Na4TmSc3Se8 in R-3m | r2SCAN | distance to the next valence band 0.00 eV
Mg14CuBi in P-6m2, Li_Mg defect (next to 12 Mg), 1 in 28 | PBEsol | substitution energy -0.2 eV
InAl4P5 in Cm | PBEsol | bulk modulus 83 GPa
orthorhombic LaGaO3 in Pnma, on the r2SCAN structure | QSGW | calculated least direct gap 7.25 eV [experimental value: band gap = 4.4 eV (orthorhombic perovskite)]
Sc4AgZn in P4/mmm | PBEsol | resistivity at 300 K 105 μΩ cm
ZrCu2P2 in Pnma | r2SCAN | density 6.14 g/cm³ | energy above competing phases 158 meV/atom | cohesive energy 4.67 eV/atom | states at Fermi level 0.09 per eV per atom
Ca2LaGa3O8 in Pmc2_1 | HSE06 | calculated least direct gap 4.54 eV | density 5.51 g/cm³ | energy above competing phases 32 meV/atom
Ba4InGe in P-1 | r2SCAN | volume 44 Å³ per atom
Hf2ZrNiPt2Al3 in Amm2 | r2SCAN | colour CIELAB (L*) 79 | colour CIELAB (a*) 0.00 | colour CIELAB (b*) 3 | colour CIELAB (C*) 3
Zr12Tl3Sn (211) surface in Im-3m | r2SCAN | surface energy 1.7 J/m²
ThSiO4 in I4_1/amd | r2SCAN | mean on site force constant (Th) 324 N/m | mean on site force constant (Si) 701 N/m | mean on site force constant (O) 266 N/m
MnAl2TeO8 in Cmmm | r2SCAN+U | mean Bader charge (Mn) 2.07 e | mean Bader charge (Al) 2.60 e | mean Bader charge (Te) 3.51 e | mean Bader charge (O) -1.35 e
GdH3 in P6_3/mmc | r2SCAN | mean Bader basin volume (Gd) 15.8 Å³ | mean Bader basin volume (H) 8.1 Å³
CuAu14Ga in Amm2 | r2SCAN | states at the Fermi level per eV per atom of its element (Cu 3d) 0.10 | states at the Fermi level per eV per atom of its element (Au 5d) 0.096 | states at the Fermi level per eV per atom of its element (Ga 4s) 0.12 | states at the Fermi level per eV per atom of its element (Ga 4p) 0.46
BaAg2SnTeS3 in P1 | r2SCAN and r2SCAN+rVV10 | largest Pockels coefficient 22.4 pm/V | largest n3r 371 pm/V | largest n3r over the permittivity along the field 17.8 pm/V
Na5BrCl4 in R-3m | r2SCAN | nearest neighbours (Na–Cl) 2.82 Å | nearest neighbours (Na–Br) 2.92 Å
CaCo(CO3)2 in R-3 | r2SCAN+U | bulk modulus 105 GPa
FeCrV2O8 in C2/m | r2SCAN+U shifted to the HSE06 gap | refractive index at 589 nm (at 31° from c) 2.29 | refractive index at 589 nm (at 5° from b) 2.36 | refractive index at 589 nm (at 49° from a) 2.40
Li2Te(111) (Fm-3m) on top of Al2O3(01-12) (R-3c), fit 2 | r2SCAN+rVV10 | work of separation 0.704 J/m² | shortest distance across 1.89 Å | interface dipole -0.205 eV
BeSnP2 in I-42d, O on P's site | r2SCAN with HSE06 band edges (remark: further charges may be stable) | zero phonon line (electron capture at charge +1) 0.91 eV | classical barrier to nonradiative capture (electron capture at charge +1) 0.07 eV
YIn3Se4 in R-3m, at 300 K | r2SCAN+rVV10 | frequency below which heat is carried (50%) 48 cm-1 | frequency below which heat is carried (90%) 159 cm-1
BaSrErSbO6 in Cm | r2SCAN+rVV10 | energy of formation -3.0 eV per atom
SnGe3O8 in Immm, Vac_Ge defect, site 2b at 0 0.5 0.5 | HSE06 (remark: further charges may be stable) | transition level above valence band (+1/0) 0.85 eV | transition level below conduction band (+1/0) 2.44 eV | transition level above valence band (0/-3) 1.89 eV | transition level below conduction band (0/-3) 1.41 eV | transition level above valence band (-3/-4) 2.02 eV | transition level below conduction band (-3/-4) 1.27 eV
Pd5Pt7 in C2/m | r2SCAN | plasma frequency 5.30 eV | rms Fermi velocity 3.40 ×10⁵ m/s | resistivity times mean free path 7.31 ×10⁻¹⁶ Ω m² | lowest plasma frequency 3.89 eV | highest plasma frequency 6.32 eV | resistivity times mean free path along best axis 5.29 ×10⁻¹⁶ Ω m²
C2H12F6N2O6P2U2 in P-1 | r2SCAN+rVV10 | elastic constant (C24) -8.8 GPa | elastic constant (C25) -6.7 GPa | elastic constant (C26) -7.8 GPa | elastic constant (C34) -1.6 GPa | elastic constant (C35) 1.4 GPa | elastic constant (C36) 4.1 GPa
NbP(001) (I4_1md) on top of AuSn(10-11) (P6_3/mmc) | r2SCAN+rVV10 | shortest distance across 2.76 Å
Cs3Mg2HgCl9 in P-3m1 | r2SCAN+rVV10 | energy above hull 16 meV/atom | cohesive energy 3.29 eV/atom | density 3.99 g/cm³ | formation energy with spin-orbit coupling -2.050 eV/atom
pyrochlore Y2Ti2O7 | r2SCAN+rVV10 | lattice constant a 10.072 Å [experimental value: a = 10.093 Å (pyrochlore, 273 K, regression of lattice parameter data, value at 0 C)]
BaLaAuTeSe2 in Cmcm | r2SCAN+rVV10 | calculated least direct gap 1.46 eV | calculated band gap with spin-orbit coupling 1.33 eV
Cr3Si-type V3Ni, Mo_V defect, 1 in 24 | PBEsol | substitution energy 0.3 eV
Sr2SnSi2 in Cmmm | r2SCAN | unscreened plasma energy of free electrons 4.00 eV | least unscreened plasma energy over polarisations 3.42 eV | lowest plasmon 12.56 eV | plasmonic quality −ε1/ε2 at 633 nm 0.07 | sunlight absorbed by an opaque piece 50 % | daylight through a 10 nm film 36 %
Fe2CoRuSb8 in P2/m | r2SCAN | nearest neighbours (Fe–Sb) 2.55 Å | nearest neighbours (Co–Sb) 2.59 Å | nearest neighbours (Ru–Sb) 2.64 Å